DFT results

TaVSbTe₆ (space group P3̄) by r2SCAN+rVV10 → conventional cell volume (Z = 6) 1585 Å³, volume per atom 29.36 Å³
CuSnO₂ (space group P4mm) by LDA → conventional cell volume (4 atoms) 58.23 Å³